When Mg4Ag3Zn2 in C2/m is calculated with r2SCAN meta-GGA, the states at the Fermi level is 0.26 per eV per atom.
We ran r2SCAN meta-GGA on Fe4NbV in F-43m and found that its states at the Fermi level is 0.97 per eV per atom.
When Mg3Pd2PtZn3 in P-62m is calculated with r2SCAN meta-GGA, the states at the Fermi level is 0.35 per eV per atom.
We ran r2SCAN meta-GGA on Mn2Pd2Pt in Immm and found that its states at the Fermi level is 0.41 per eV per atom.
We ran r2SCAN meta-GGA on Ag3AuIn in Pnma and found that its states at the Fermi level is 0.32 per eV per atom.
We ran r2SCAN meta-GGA on NbPdTi3 in C2/m and found that its states at the Fermi level is 1.13 per eV per atom.
When La12Cu5Bi in Immm is calculated with r2SCAN meta-GGA, the states at the Fermi level is 0.90 per eV per atom.
We ran r2SCAN meta-GGA on Y3Cu4In7 in C2/m and found that its states at the Fermi level is 0.31 per eV per atom.
We ran r2SCAN meta-GGA on CaNiSr3 in P21/m and found that its states at the Fermi level is 0.71 per eV per atom.
When BaCr3(BO3)4 in R32 is calculated with r2SCAN+U, the states at the Fermi level is 0.41 per eV per atom.
When MgRuGe in I4mm is calculated with r2SCAN meta-GGA, the states at the Fermi level is 0.10 per eV per atom.
We ran r2SCAN meta-GGA on NiGa4 in Im-3m and found that its states at the Fermi level is 0.45 per eV per atom.
We ran r2SCAN meta-GGA on FePd2 in I4/mmm and found that its states at the Fermi level is 0.49 per eV per atom.
We ran r2SCAN meta-GGA on Cu3Si in Pmmn and found that its states at the Fermi level is 0.24 per eV per atom.
When CsC8 in P6222 is calculated with r2SCAN meta-GGA, the states at the Fermi level is 0.18 per eV per atom.
We ran r2SCAN meta-GGA on In5Mg6Zn in P2/m and found that its states at the Fermi level is 0.35 per eV per atom.
When In3Sc12Y in P4/mmm is calculated with r2SCAN meta-GGA, the states at the Fermi level is 0.75 per eV per atom.
We ran r2SCAN meta-GGA on Y2Zn4GaAl3 in P-4m2 and found that its states at the Fermi level is 0.23 per eV per atom.
When Ba6IrPd2 in Pnnm is calculated with r2SCAN meta-GGA, the states at the Fermi level is 0.64 per eV per atom.
When ordered ScIn0.5Al0.5 in P4/mmm is calculated with r2SCAN meta-GGA, the states at the Fermi level is 0.54 per eV per atom.
We ran r2SCAN meta-GGA on FeCo5 in C2/m and found that its states at the Fermi level is 0.69 per eV per atom.
When Ni4Sc3 in R-3 is calculated with r2SCAN meta-GGA, the states at the Fermi level is 0.49 per eV per atom.
When PtTe2V in P21/c is calculated with r2SCAN+rVV10, the states at the Fermi level is 0.35 per eV per atom.
When AlNb5Sb2 in I4/mcm is calculated with r2SCAN meta-GGA, the states at the Fermi level is 0.45 per eV per atom.
We ran r2SCAN meta-GGA on Ga2Rh9W in P4/mmm and found that its states at the Fermi level is 0.91 per eV per atom.
We ran r2SCAN meta-GGA on Ni2Pt3Ga3 in P63/mcm and found that its states at the Fermi level is 0.38 per eV per atom.
When Ga2Ni2Sr in P4/nmm is calculated with r2SCAN meta-GGA, the states at the Fermi level is 0.60 per eV per atom.
We ran r2SCAN meta-GGA on Ce3NiPb2Pt2Sn in Amm2 and found that its states at the Fermi level is 0.58 per eV per atom.
When CNbTa in P3m1 is calculated with r2SCAN meta-GGA, the states at the Fermi level is 0.23 per eV per atom.
We ran r2SCAN meta-GGA on SiSrZn in P63/mmc and found that its states at the Fermi level is 0.17 per eV per atom.
When Cu2LaPt3 in P6/mmm is calculated with r2SCAN meta-GGA, the states at the Fermi level is 0.43 per eV per atom.
When CoPdPt in C2/m is calculated with r2SCAN meta-GGA, the states at the Fermi level is 0.78 per eV per atom.